crystal & symmetry & functional & cell volume V (hexagonal axes) [Å³] & number of atoms in the cell & volume per atom [Å³] \\
\hline
Zn₃Be₂S₃Te₂ & R3m & r²SCAN & 629.0 & 30 & 20.96 \\